Simulation summary

Calculations on MgFeP4O12 (C2/c) with r2SCAN+U yield a constant-volume heat capacity at 50 K of 38 J/(mol K), a constant-volume heat capacity at 100 K of 106 J/(mol K), a constant-volume heat capacity at 200 K of 216 J/(mol K), a constant-volume heat capacity at 298 K of 283 J/(mol K), a constant-volume heat capacity at 600 K of 380 J/(mol K) and a constant-volume heat capacity at 1000 K of 419 J/(mol K).
With r2SCAN meta-GGA, we obtain for Sc3Ni4Si4 (Immm) a distance to the convex hull of 0.0 meV atom⁻¹, a cohesive energy per atom of 5.35 eV atom⁻¹, a DOS at the Fermi level of 0.43 per eV per atom, a band value of the electronic specific heat coefficient of 11.1 mJ/(mol K²) and a density ρ of 5.16 g/cm^3.
Calculations on CrIr4Rh2Pd (P-4m2) with PBEsol+DMFT yield an electronic specific heat coefficient of 23.040 mJ/(mol K²).
With r2SCAN meta-GGA, we obtain for NiPt3 (C2/m) a distance to the convex hull of 22 meV atom⁻¹, a cohesive energy per atom of 5.50 eV atom⁻¹, a DOS at the Fermi level of 0.86 per eV per atom, a band value of the electronic specific heat coefficient of 8.08 mJ/(mol K²), a density ρ of 18.56 g/cm^3 and a formation energy per atom including spin-orbit coupling of -0.069 eV atom⁻¹.
Calculations on SrPtZnAl (R3m) with r2SCAN meta-GGA yield a distance to the convex hull of 7 meV atom⁻¹, a cohesive energy per atom of 3.90 eV atom⁻¹, a DOS at the Fermi level of 0.36 per eV per atom, a band value of the electronic specific heat coefficient of 3.40 mJ/(mol K²), a density ρ of 6.83 g/cm^3 and a formation energy per atom including spin-orbit coupling of -0.755 eV atom⁻¹.
Calculations on Fe3Al13 (R3c) with r2SCAN meta-GGA yield a distance to the convex hull of 15 meV atom⁻¹, a cohesive energy per atom of 3.95 eV atom⁻¹, a DOS at the Fermi level of 0.42 per eV per atom, a band value of the electronic specific heat coefficient of 15.8 mJ/(mol K²) and a density ρ of 3.77 g/cm^3.
With r2SCAN meta-GGA, we obtain for AgIn8 (I4/mmm) a cohesive energy per atom of 2.43 eV atom⁻¹, a DOS at the Fermi level of 0.43 per eV per atom, a band value of the electronic specific heat coefficient of 9.18 mJ/(mol K²) and a density ρ of 7.60 g/cm^3.
Calculations on VOBr (Pmmn) with r2SCAN+U+rVV10 yield a constant-volume heat capacity at 50 K of 14.7 J/(mol K), a constant-volume heat capacity at 100 K of 31.8 J/(mol K), a constant-volume heat capacity at 200 K of 53.1 J/(mol K), a constant-volume heat capacity at 298 K of 62.7 J/(mol K), a constant-volume heat capacity at 600 K of 71.1 J/(mol K) and a constant-volume heat capacity at 1000 K of 73.5 J/(mol K).
With r2SCAN+rVV10, harmonic, we obtain for Rb4O (Cmmm) a ratio of upper to lower edge energy of the lowest-energy phonon gap with the r2SCAN meta-GGA (taken as 1 if gapless) of 1.54, a ZPVE (r²SCAN) of 16.3 meV atom⁻¹ and a DFT (r2SCAN) vibrational entropy at T = 298 K of 272.5 J/(mol K).
Calculations on CoCrS2 (P-4m2) with r2SCAN+rVV10 yield a vibrational contribution to the entropy at 50 K of 8.4 J/(mol K), a vibrational contribution to the entropy at 100 K of 28.8 J/(mol K), a vibrational contribution to the entropy at 200 K of 71.6 J/(mol K), a vibrational contribution to the entropy at 298 K of 104.4 J/(mol K), a vibrational contribution to the entropy at 600 K of 169.6 J/(mol K) and a vibrational contribution to the entropy at 1000 K of 219.6 J/(mol K).
With r2SCAN meta-GGA, we obtain for CaYPdPt (Amm2) a distance to the convex hull of 20 meV atom⁻¹, a cohesive energy per atom of 4.99 eV atom⁻¹, a DOS at the Fermi level of 0.42 per eV per atom, a band value of the electronic specific heat coefficient of 3.96 mJ/(mol K²), a density ρ of 7.94 g/cm^3 and a formation energy per atom including spin-orbit coupling of -0.965 eV atom⁻¹.
Calculations on Pu2C2Cl (C2/c) with r2SCAN meta-GGA yield a distance to the convex hull of 0.0 meV atom⁻¹, a cohesive energy per atom of 5.59 eV atom⁻¹, a DOS at the Fermi level of 0.74 per eV per atom, a band value of the electronic specific heat coefficient of 8.80 mJ/(mol K²), a density ρ of 10.07 g/cm^3 and a formation energy per atom including spin-orbit coupling of -0.969 eV atom⁻¹.
Calculations on HfTaN (P3m1) with r2SCAN, harmonic yield a ratio of upper to lower edge energy of the lowest-energy phonon gap with the r2SCAN meta-GGA (taken as 1 if gapless) of 2.3, a ZPVE (r²SCAN) of 50.7 meV atom⁻¹ and a DFT (r2SCAN) vibrational entropy at T = 298 K of 77.4 J/(mol K).
Calculations on MgAgZnAl2 (I4mm) with r2SCAN meta-GGA yield a distance to the convex hull of 116 meV atom⁻¹, a cohesive energy per atom of 2.64 eV atom⁻¹, a DOS at the Fermi level of 0.39 per eV per atom, a band value of the electronic specific heat coefficient of 4.55 mJ/(mol K²) and a density ρ of 4.60 g/cm^3.
Calculations on Ir2CoNiSi2 (P3m1) with PBEsol+DMFT yield an electronic specific heat coefficient of 11.244 mJ/(mol K²).
Calculations on PdCrTeO6 (P4_2nm) with r2SCAN meta-GGA yield a distance to the convex hull of 41 meV atom⁻¹, a cohesive energy per atom of 4.24 eV atom⁻¹, a DOS at the Fermi level of 0.15 per eV per atom, a band value of the electronic specific heat coefficient of 3.15 mJ/(mol K²), a density ρ of 6.45 g/cm^3 and a formation energy per atom including spin-orbit coupling of -1.244 eV atom⁻¹.
Calculations on TaVN (P-3m1) (on the lattice of TaNbN) with PBEsol+DMFT yield an electronic specific heat coefficient of 4.629 mJ/(mol K²).
Calculations on Na3VO3S (R3c) with r2SCAN meta-GGA yield a vibrational contribution to the entropy at 50 K of 16.0 J/(mol K), a vibrational contribution to the entropy at 100 K of 59.2 J/(mol K), a vibrational contribution to the entropy at 200 K of 141.6 J/(mol K), a vibrational contribution to the entropy at 298 K of 203.2 J/(mol K), a vibrational contribution to the entropy at 600 K of 327.2 J/(mol K) and a vibrational contribution to the entropy at 1000 K of 424.8 J/(mol K).
With r2SCAN meta-GGA, we obtain for LaYIn6 (P-6m2) a distance to the convex hull of 39 meV atom⁻¹, a cohesive energy per atom of 3.33 eV atom⁻¹, a DOS at the Fermi level of 0.36 per eV per atom, a band value of the electronic specific heat coefficient of 6.72 mJ/(mol K²) and a density ρ of 7.34 g/cm^3.
With PBEsol+DMFT, we obtain for Ni5CuAu3 (Imm2) an electronic specific heat coefficient of 92.97 mJ/(mol K²).
With PBEsol+DMFT, we obtain for PtNi2 (C2/m) an electronic specific heat coefficient of 29.520 mJ/(mol K²).
With r2SCAN, harmonic, at constant volume, we obtain for MoAlSi (P3_212) a r2SCAN harmonic phonon heat capacity at 298 K of 64.2 J/(mol K).
Calculations on La4Cu2O (I4/mmm) with r2SCAN meta-GGA yield a distance to the convex hull of 45 meV atom⁻¹, a cohesive energy per atom of 4.69 eV atom⁻¹, a DOS at the Fermi level of 0.88 per eV per atom, a band value of the electronic specific heat coefficient of 14.49 mJ/(mol K²) and a density ρ of 6.49 g/cm^3.
Calculations on Zr3Fe2In3 (P-62m) with r2SCAN meta-GGA yield a distance to the convex hull of 91 meV atom⁻¹, a cohesive energy per atom of 4.45 eV atom⁻¹, a DOS at the Fermi level of 0.40 per eV per atom, a band value of the electronic specific heat coefficient of 7.60 mJ/(mol K²) and a density ρ of 7.74 g/cm^3.